Simulation summary

| Crystal | Space group | Method | Remark | Result |
|---|---|---|---|---|
| AgNiF₃ | No. 44 | r2SCAN+U | - | unit cell volume 252.2 Å³; number of formula units Z 4 |
| PtGaSi | No. 129 | r2SCAN+rVV10 | - | unit cell volume 98.86 Å³; number of atoms in the cell 6 |
| MgCd₃Se₄ | No. 160 | PET-OMat-S (machine-learned potential) | - | unit cell volume (hexagonal axes) 699.4 Å³; number of atoms in the cell 24; volume per atom 29.14 Å³ |
| Rh₄InGa₃ | No. 139 | DFT-r2SCAN | - | unit cell volume (16 atoms) 228.8 Å³ |
| NaN3 | R-3m | r2SCAN+rVV10 | - | unit cell volume (hexagonal axes) 167.8 Å³; number of formula units Z 3; volume per atom 13.98 Å³ |
| Sr₂Pd₄In₅ | No. 69 | DFT-r2SCAN | - | unit cell volume (44 atoms) 1039 Å³ |
| Mg₃Al₂B₂ | No. 187 | DFT-r2SCAN | - | unit cell volume (7 atoms) 105.8 Å³ |
| Sc₃WZn₂ | No. 123 | DFT-HSE06 | doubtful: it relaxed to a cell whose proportions differ from the given one's by over 8% | unit cell volume 112.5 Å³; number of formula units Z 1 |
| Zn3WN4 | I-42m | DFT (LDA) | - | unit cell volume (16 atoms) 188.4 Å³ |
| Zr₂Co₂Cu | No. 127 | r2SCAN+rVV10 | - | unit cell volume (10 atoms) 151.8 Å³; volume per atom 15.18 Å³ |
| EuIrCu | No. 74 | DFT-PBE | - | unit cell volume (12 atoms) 216.2 Å³ |
| MgHg2WN4 | I-42m | DFT-r2SCAN | - | unit cell volume 240.0 Å³; number of formula units Z 2 |
| BaSn2 | Pnma | DFT-HSE06 | - | unit cell volume (24 atoms) 887.4 Å³ |
| calcite LuBO₃ | No. 167 | DFT-r2SCAN | - | unit cell volume (hexagonal axes, 30 atoms) 338.1 Å³ |
| Y3GaO6 | R3 | DFT-r2SCAN | - | unit cell volume (hexagonal axes, 30 atoms) 392.5 Å³ |
| Bi₂ZnB₂O₇ | No. 32 | DFT-HSE06 | - | unit cell volume 587.5 Å³; number of formula units Z 4 |
| Mg₂Zn₃Si | No. 194 | DFT-r2SCAN | - | unit cell volume (Z = 2) 195.1 Å³ |
| Ni₆InTe₂ | No. 107 | DFT-r2SCAN | - | unit cell volume 272.3 Å³; number of atoms in the cell 18 |
| TlSrNpBr₆ | No. 163 | r2SCAN+rVV10 | - | unit cell volume 690.5 Å³; number of atoms in the cell 18 |
| Cd8Te7Se | F-43m | r2SCAN+rVV10 | - | unit cell volume 2164 Å³; number of formula units Z 4 |
| CuH₂F₄ | No. 14 | r2SCAN+rVV10 | - | unit cell volume 127.4 Å³; number of formula units Z 2; volume per atom 9.100 Å³ |
| Sr₂IrSnN₂ | No. 47 | r2SCAN+rVV10 | - | unit cell volume 117.0 Å³; number of formula units Z 1; volume per atom 19.50 Å³ |
| V2C | Pbcn | RPBE | - | unit cell volume 133.4 Å³; number of atoms in the cell 12 |
| SnSiO₄ | No. 82 | DFT-PBE | - | unit cell volume (12 atoms) 221.8 Å³ |
| HfZr₂Pt₄Bi₄ | No. 121 | DFT-PBEsol | - | unit cell volume (Z = 2) 530.2 Å³ |
| FeTi₂S₂Se₂ | No. 12 | DFT-PBEsol | - | unit cell volume (Z = 2) 219.2 Å³ |
| T2-Mo₅B₂Si | - | DFT-PBEsol | - | unit cell volume (32 atoms) 396.4 Å³ |
| Mg₂Mn₃O₈ | No. 186 | r2SCAN+U | - | unit cell volume (Z = 2) 264.9 Å³; volume per atom 10.19 Å³ |
| HgTaNi₂ | No. 123 | DFT-HSE06 | - | unit cell volume (4 atoms) 59.52 Å³ |
| Y₄InGaN₂ | No. 187 | DFT-PBEsol | - | unit cell volume (8 atoms) 159.5 Å³ |
| Y₇InN₇ | No. 123 | DFT-r2SCAN | - | unit cell volume (Z = 1) 231.9 Å³ |
| Cd₄Hg₂S₃Se₃ | No. 8 | DFT-PBEsol | - | unit cell volume 638.0 Å³; number of formula units Z 2 |